First-principles data

DFT (PBEsol) predicts that NaLiNi2O4 (space group P-1) (remark: doubtful: two programs disagree under PBEsol) has a spin polarisation in the vicinity of the Fermi level of 58.01 %.

hybrid DFT (HSE06) gives HfMoNi2Ge4 (space group P4mm) a spin polarisation in the vicinity of the Fermi level of -18.42 % and a largest atomic spin magnetic moment of 0.564 μ_B.

r2SCAN+rVV10 predicts that CrTiH5 (space group Immm) (remark: doubtful) has a spin polarisation in the vicinity of the Fermi level of -48.16 %.

DFT (r2SCAN) predicts that Hf5Fe4Ga (space group P4/mmm) (remark: doubtful) has a spin polarisation in the vicinity of the Fermi level of 19.96 %.